First-principles data

- Ca7CoN6 in Pbcn: r2SCAN energy above hull 74 meV/atom, cohesive energy 4.26 eV/atom, density 3.26 g/cm³
- NiCuZnAl in P4mm: r2SCAN interband ε2 (0.5 eV) 31, interband ε2 (0.75 eV) 30, interband ε2 (1 eV) 18, interband ε2 (1.25 eV) 6.9, interband ε2 (1.5 eV) 4.7, interband ε2 (2 eV) 7.0
- Zn₂PdO₄ in Imma: r2SCAN with spin–orbit coupling (remark: The undoped crystal's own electrons and holes change the coefficient by 10 μV/K or more up to 10¹⁸ per cm³ at 300 K, up to 10²⁰ at 600 K and up to 10²⁰ at 900 K, and the second set's often at heavier doping and lower temperature too. Those values, of which some even have their sign reversed, hang on the gap, and on giving electrons and holes the same relaxation time. r2SCAN usually makes a gap too narrow. HSE06 gives these bands a gap of 1.53 eV) undoped conductivity over relaxation time (a, 300 K) 0.019 ×10¹⁸ per Ω m s, undoped conductivity over relaxation time (a, 600 K) 0.71 ×10¹⁸ per Ω m s, undoped conductivity over relaxation time (a, 900 K) 3.5 ×10¹⁸ per Ω m s, undoped conductivity over relaxation time (b, 300 K) 0.010 ×10¹⁸ per Ω m s, undoped conductivity over relaxation time (b, 600 K) 0.40 ×10¹⁸ per Ω m s, undoped conductivity over relaxation time (b, 900 K) 1.8 ×10¹⁸ per Ω m s
- SrP2 in P21/c: r2SCAN rms displacement along one axis at 298 K (Sr) 0.113 Å, rms displacement along one axis at 298 K (P) 0.108 Å
- cubic NaCl(100)/hexagonal WS₂(0001) interface: r2SCAN+rVV10 work of separation 0.244 J/m², shortest distance across 3.47 Å, interface dipole -0.0698 eV
- Cd₂OSe in I-42d, F-for-Se substitution, under the most favorable growth conditions for the defect: r2SCAN with HSE06 band edges (remark: Its formation energy is below zero at every Fermi level, so either the crystal takes up this defect in bulk, or a competing phase that would limit it isn't listed) formation energy with Fermi level in mid gap -0.54 eV
- Ba₈Pd₄Pt in R-3m: r2SCAN magnetisation 0.012 T, spin polarisation at Fermi level -32 %
- Ba₂Ga₇Ge in P-4m2: r2SCAN electrons per atom (filled shells, Ge 4s) 1.5, band centre from the Fermi level (filled shells, Ge 4s) -8.21 eV, electrons per atom (filled shells, Ge 4p) 2.8, band centre from the Fermi level (filled shells, Ge 4p) -3.31 eV